Simulation summary

r2SCAN meta-GGA predicts that Ti2TaRh (P4/mmm) has a hull distance of 43 meV/atom, an E_coh of 6.15 eV per atom, an electronic DOS g(EF) of 0.85 per eV per atom, a γ_band of 8.04 mJ/(mol K²), a ρ_calc of 9.85 g/cm3 and a DFT+SOC formation energy of -0.463 eV per atom.

PBEsol+DMFT gives RhB2 (Pmmn) a Sommerfeld coefficient γ of 3.705 mJ/(mol K²).

r2SCAN meta-GGA gives Fe51Co18B8P23 glass (at.%) (remark: a learned potential made the glass) a phonon entropy Sph (T = 300 K) of 3.14 k_B per atom and a zero-point energy of 45.7 meV/atom.

r2SCAN meta-GGA gives orthorhombic Sc-Mg-Cu compound Sc3Mg2Cu2 (Cmmm) a hull distance of 38 meV/atom, an E_coh of 3.46 eV per atom, an electronic DOS g(EF) of 0.89 per eV per atom, a γ_band of 14.70 mJ/(mol K²) and a ρ_calc of 3.69 g/cm3.

r2SCAN meta-GGA predicts that Heusler Fe2VAl has a Cv (T = 50 K) of 4.8 J/(mol K), a Cv (T = 100 K) of 31.2 J/(mol K), a Cv (T = 200 K) of 70.0 J/(mol K), a Cv (T = 298 K) of 84.4 J/(mol K), a Cv (T = 600 K) of 95.6 J/(mol K) and a Cv (T = 1000 K) of 98.4 J/(mol K).

r2SCAN meta-GGA gives monoclinic Sr2LuRuO6 (strontium lutetium ruthenium oxide) (P2_1/c) a Cv (T = 50 K) of 41 J/(mol K), a Cv (T = 100 K) of 100 J/(mol K), a Cv (T = 200 K) of 169 J/(mol K), a Cv (T = 298 K) of 203 J/(mol K), a Cv (T = 600 K) of 235 J/(mol K) and a Cv (T = 1000 K) of 244 J/(mol K).

r2SCAN meta-GGA gives Mn3Fe (P21/m) a hull distance of 72 meV/atom, an E_coh of 3.52 eV per atom, an electronic DOS g(EF) of 0.77 per eV per atom, a γ_band of 7.28 mJ/(mol K²) and a ρ_calc of 7.01 g/cm3.

r2SCAN meta-GGA gives hexagonal Ti-Bi compound TiBi (P6_3/mmc) a hull distance of 22 meV/atom, an E_coh of 3.70 eV per atom, an electronic DOS g(EF) of 0.72 per eV per atom, a γ_band of 3.38 mJ/(mol K²), a ρ_calc of 8.89 g/cm3 and a DFT+SOC formation energy of -0.181 eV per atom.

r2SCAN meta-GGA gives monoclinic Ni-Ir compound Ni2Ir (Cm) a hull distance of 61 meV/atom, an E_coh of 5.43 eV per atom, an electronic DOS g(EF) of 1.14 per eV per atom, a γ_band of 8.10 mJ/(mol K²), a ρ_calc of 14.2 g/cm3 and a DFT+SOC formation energy of 0.038 eV per atom.

r2SCAN meta-GGA gives orthorhombic MoNiSi (molybdenum nickel silicide) (Pnma) a hull distance of 29 meV/atom, an E_coh of 5.47 eV per atom, an electronic DOS g(EF) of 0.55 per eV per atom, a γ_band of 3.87 mJ/(mol K²) and a ρ_calc of 8.06 g/cm3.

r2SCAN+rVV10 gives Ba2AlBiSb (Pmmn) a hull distance of 98 meV/atom, an E_coh of 3.60 eV per atom, an electronic DOS g(EF) of 0.30 per eV per atom, a γ_band of 3.50 mJ/(mol K²), a ρ_calc of 5.54 g/cm3 and a DFT+SOC formation energy of -0.885 eV per atom.

PET-MAD, harmonic, at constant volume, on a structure that the potential relaxed and DFT didn't predicts that monoclinic Ba2Sc2Se5 (barium scandium selenide) (C2/c) has a harmonic heat capacity at 298 K by a learned potential of 215.1 J/(mol K).

r2SCAN meta-GGA predicts that V2Ru3Rh3 (Pmmm) has a hull distance of 47 meV/atom, an E_coh of 5.83 eV per atom, an electronic DOS g(EF) of 0.90 per eV per atom, a γ_band of 16.96 mJ/(mol K²) and a ρ_calc of 11.03 g/cm3.

r2SCAN meta-GGA gives Sc2RhZn (Pmma) a hull distance of 10 meV/atom, an E_coh of 4.47 eV per atom, an electronic DOS g(EF) of 0.53 per eV per atom, a γ_band of 4.96 mJ/(mol K²) and a ρ_calc of 6.14 g/cm3.

r2SCAN+U predicts that NaMnCl3 (R-3) has a S_vib(50 K) of 20.0 J/(mol K), a S_vib(100 K) of 63.0 J/(mol K), a S_vib(200 K) of 132.0 J/(mol K), a S_vib(298 K) of 178.0 J/(mol K), a S_vib(600 K) of 263.0 J/(mol K) and a S_vib(1000 K) of 326.0 J/(mol K).

r2SCAN meta-GGA predicts that pyrochlore Sm2Tc2O7 has a S_vib(50 K) of 16 J/(mol K), a S_vib(100 K) of 57 J/(mol K), a S_vib(200 K) of 147 J/(mol K), a S_vib(298 K) of 224 J/(mol K), a S_vib(600 K) of 392 J/(mol K) and a S_vib(1000 K) of 526 J/(mol K).

r2SCAN meta-GGA predicts that HfTi7N8 (Fm-3m) has a S_vib(50 K) of 6 J/(mol K), a S_vib(100 K) of 45 J/(mol K), a S_vib(200 K) of 157 J/(mol K), a S_vib(298 K) of 262 J/(mol K), a S_vib(600 K) of 499 J/(mol K) and a S_vib(1000 K) of 693 J/(mol K).

harmonic phonons (r2SCAN+U, with PBEsol+U's Born charges) gives rhombohedral YMoF6 (yttrium molybdenum fluoride) (R-3) a r2SCAN+U top-to-bottom frequency ratio of the first phonon gap (1 if gapless) of 1.39, a zero-point energy (r2SCAN+U) of 47.7 meV/atom, a vibrational entropy at 298 K (r2SCAN+U) of 219.2 J/(mol K) and a phonon heat capacity at 298 K in the harmonic approximation (r2SCAN+U) of 170.4 J/(mol K).

PBEsol+DMFT gives tetragonal Y-Ru-Au compound Y3Ru2Au (P4/mmm) a Sommerfeld coefficient γ of 8.712 mJ/(mol K²).

r2SCAN meta-GGA predicts that hexagonal Rh-Sn compound RhSn (P6/mmm) has a hull distance of 18 meV/atom, an E_coh of 4.82 eV per atom, an electronic DOS g(EF) of 0.27 per eV per atom, a γ_band of 1.28 mJ/(mol K²), a ρ_calc of 9.49 g/cm3 and a DFT+SOC formation energy of -0.463 eV per atom.

r2SCAN, harmonic, at constant volume gives cubic Sc3Cu3Sb4 (scandium copper antimonide) (I-43d) an isochoric heat capacity at 298 K from r2SCAN harmonic lattice dynamics of 238 J/(mol K).

r2SCAN meta-GGA predicts that LaPdCuSn2 (P4/nmm) has a hull distance of 0.0 meV/atom, an E_coh of 4.38 eV per atom, an electronic DOS g(EF) of 0.41 per eV per atom, a γ_band of 4.80 mJ/(mol K²), a ρ_calc of 8.19 g/cm3 and a DFT+SOC formation energy of -0.688 eV per atom.

PET-OMAD-S (machine-learned potential) predicts that rhombohedral AuCoO2 (gold cobalt oxide) (R-3m) has an entropy S at T = 298.15 K of 76.60 J/(mol K).

r2SCAN meta-GGA gives monoclinic Sc3In2YN6 (scandium indium yttrium nitride) (P2/m) a minimum optical phonon frequency ω_min at the Γ point (imaginary modes negative) of 118.2 cm^-1, an average linear thermal expansion coefficient at 300 K of 9.222 10⁻⁶/K, a mode-averaged Grüneisen parameter at T = 300 K of 1.991, a Cp at 300 K of 244.4 J/(mol K) and an entropy S at T = 298.15 K of 241.3 J/(mol K).

r2SCAN+rVV10 gives orthorhombic BiSbS3 (Pnma) a S_vib(50 K) of 30.5 J/(mol K), a S_vib(100 K) of 72.5 J/(mol K), a S_vib(200 K) of 139.0 J/(mol K), a S_vib(298 K) of 184.5 J/(mol K), a S_vib(600 K) of 268.5 J/(mol K) and a S_vib(1000 K) of 332.0 J/(mol K).

PBEsol+DMFT predicts that HfNi3 (Pmmn) has a Sommerfeld coefficient γ of 4.808 mJ/(mol K²).

r2SCAN meta-GGA gives La3Ni2Sn2 (Immm) a hull distance of 91 meV/atom, an E_coh of 4.55 eV per atom, an electronic DOS g(EF) of 0.76 per eV per atom, a γ_band of 12.46 mJ/(mol K²), a ρ_calc of 6.82 g/cm3 and a DFT+SOC formation energy of -0.605 eV per atom.

r2SCAN+rVV10, harmonic, at constant volume predicts that OsTeSe (P213) (element: Te) has an isochoric heat capacity at 298 K from r2SCAN harmonic lattice dynamics of 69.9 J/(mol K).

r2SCAN meta-GGA predicts that triclinic BaAg2VSeS3 (P1) has a hull distance of 60 meV/atom, an E_coh of 4.02 eV per atom, an electronic DOS g(EF) of 0.10 per eV per atom, a γ_band of 1.84 mJ/(mol K²) and a ρ_calc of 4.93 g/cm3.

PBEsol+DMFT predicts that ZrNbSe4 (P2/m) has a Sommerfeld coefficient γ of 6.954 mJ/(mol K²).

r2SCAN meta-GGA gives monoclinic lutetium disilicate (Lu2Si2O7) (P2_1/c) a S_vib(50 K) of 14 J/(mol K), a S_vib(100 K) of 51 J/(mol K), a S_vib(200 K) of 126 J/(mol K), a S_vib(298 K) of 194 J/(mol K), a S_vib(600 K) of 345 J/(mol K) and a S_vib(1000 K) of 475 J/(mol K).

r2SCAN meta-GGA predicts that cubic Ca-Pd-Bi compound CaPdBi (F-43m) has a minimum optical phonon frequency ω_min at the Γ point (imaginary modes negative) of 95.27 cm^-1, an average linear thermal expansion coefficient at 300 K of 16.79 10⁻⁶/K, a mode-averaged Grüneisen parameter at T = 300 K of 1.996, a Cp at 300 K of 76.29 J/(mol K) and an entropy S at T = 298.15 K of 131.70 J/(mol K).